Computed values

According to r²SCAN, ScCu$_{3}$Ba$_{4}$O$_{9}$ in Pm$\bar{3}$n, #223 has an average Ba Bader charge of 1.53 e, an average Cu Bader charge of 1.02 e, an average Sc Bader charge of 2.06 e and an average O Bader charge of -1.25 e.

According to r2SCAN+U, Ti$_{2}$Cu$_{2}$Eu$_{2}$Ba$_{2}$O$_{11}$ in P4/mmm, #123 has an average Ba Bader charge of 1.58 e, an average Eu Bader charge of 2.06 e, an average Cu Bader charge of 1.11 e, an average Ti Bader charge of 2.37 e and an average O Bader charge of -1.30 e.

According to r2SCAN+rVV10, rucklidgeite (Bi$_{2}$PbTe$_{4}$) has an average Pb Bader charge of 0.73 e, an average Bi Bader charge of 0.77 e and an average Te Bader charge of -0.57 e.

At the r²SCAN level, CuMn$_{2}$Sr$_{2}$As$_{2}$O$_{2}$ in I$\bar{4}$m2, #119 shows an average Sr Bader charge of 1.50 e, an average Mn Bader charge of 1.13 e, an average Cu Bader charge of 0.09 e, an average As Bader charge of -1.28 e and an average O Bader charge of -1.40 e.

According to r²SCAN, RuZrSc$_{2}$ in Immm, #71 has an average Sc Bader charge of 1.11 e, an average Zr Bader charge of 0.44 e and an average Ru Bader charge of -2.66 e.

At the r²SCAN level, Sr$_{2}$H$_{2}$Po in I4/mmm, #139 shows an average Sr Bader charge of 1.47 e, an average H Bader charge of -0.77 e and an average Po Bader charge of -1.41 e.

At the r2SCAN+rVV10 level, YBa$_{3}$As$_{3}$ in P2$_{1}$/c, #14 shows an average Ba Bader charge of 1.33 e, an average Y Bader charge of 1.67 e and an average As Bader charge of -1.88 e.

At the r2SCAN+rVV10 level, NpMnTl$_{2}$Te$_{4}$ in P2/m, #10 shows an average Tl Bader charge of 0.47 e, an average Mn Bader charge of 1.02 e, an average Np Bader charge of 1.66 e and an average Te Bader charge of -0.90 e.

At the r2SCAN+rVV10 level, CuLaSrTe$_{3}$ in Pnma, #62 shows an average Sr Bader charge of 1.50 e, an average La Bader charge of 1.71 e, an average Cu Bader charge of 0.14 e and an average Te Bader charge of -1.12 e.

According to r²SCAN, Y$_{4}$C$_{3}$ in I$\bar{4}$3d, #220 has an average Y Bader charge of 1.71 e and an average C Bader charge of -2.28 e.

At the r2SCAN+rVV10 level, Bi$_{4}$InMg$_{5}$ in C2/m, #12 shows an average Mg Bader charge of 1.49 e, an average In Bader charge of 0.40 e and an average Bi Bader charge of -1.96 e.

According to r2SCAN+rVV10, C$_{6}$H$_{10}$N$_{4}$O$_{8}$S$_{2}$Zn in P$\bar{1}$, #2 has an average Zn Bader charge of 1.42 e, an average C Bader charge of 0.28 e, an average O Bader charge of -1.37 e, an average N Bader charge of -0.83 e, an average H Bader charge of 0.43 e and an average S Bader charge of 3.45 e.

According to r²SCAN, RhCo$_{2}$Mn$_{3}$As$_{3}$ in Amm2, #38 has an average Mn Bader charge of 0.91 e, an average Co Bader charge of 0.01 e, an average Rh Bader charge of -0.52 e and an average As Bader charge of -0.74 e.

At the r2SCAN+rVV10 level, LaBaI$_{4}$ in C2/c, #15 shows an average Ba Bader charge of 1.51 e, an average La Bader charge of 1.41 e and an average I Bader charge of -0.73 e.

According to r²SCAN, LaAg3 in Cmcm has an average La Bader charge of 1.53 e and an average Ag Bader charge of -0.51 e.

At the r²SCAN level, Rh$_{5}$NiV$_{2}$ in I4/mmm, #139 shows an average V Bader charge of 1.27 e, an average Ni Bader charge of -0.09 e and an average Rh Bader charge of -0.49 e.

At the r²SCAN level, Pa$_{6}$C$_{5}$H in C2/m, #12 shows an average Pa Bader charge of 1.72 e, an average C Bader charge of -1.93 e and an average H Bader charge of -0.67 e.

According to r2SCAN+U+rVV10, nickelboussingaultite ((NH$_{4}$)$_{2}$Ni(SO$_{4}$)$_{2}$·6H$_{2}$O) has an average N Bader charge of -1.19 e, an average H Bader charge of 0.59 e, an average Ni Bader charge of 1.41 e, an average S Bader charge of 4.07 e and an average O Bader charge of -1.35 e.

At the r2SCAN+U level, Ba3Mn2NbO9 in C2/m shows an average Ba Bader charge of 1.58 e, an average Mn Bader charge of 1.91 e, an average Nb Bader charge of 2.79 e and an average O Bader charge of -1.26 e.

At the r²SCAN level, TaTi$_{2}$K$_{3}$O$_{8}$ in P$\bar{3}$m1, #164 shows an average K Bader charge of 0.86 e, an average Ti Bader charge of 2.19 e, an average Ta Bader charge of 3.06 e and an average O Bader charge of -1.25 e.

According to r2SCAN+rVV10, C$_{20}$H$_{12}$N$_{4}$NiS$_{8}$ in P$\bar{1}$, #2 has an average Ni Bader charge of 0.60 e, an average C Bader charge of 0.11 e, an average N Bader charge of -1.22 e, an average H Bader charge of 0.05 e and an average S Bader charge of 0.17 e.

According to r²SCAN, ZnNbTi$_{4}$ in C2/m, #12 has an average Ti Bader charge of 0.60 e, an average Nb Bader charge of -1.05 e and an average Zn Bader charge of -1.36 e.

According to r²SCAN, Pd$_{2}$ScSb in I4/mmm, #139 has an average Sc Bader charge of 1.60 e, an average Pd Bader charge of -0.66 e and an average Sb Bader charge of -0.28 e.

According to r²SCAN, Ag$_{4}$SrAs$_{2}$ in P4$_{2}$/mnm, #136 has an average Sr Bader charge of 1.45 e, an average Ag Bader charge of 0.04 e and an average As Bader charge of -0.80 e.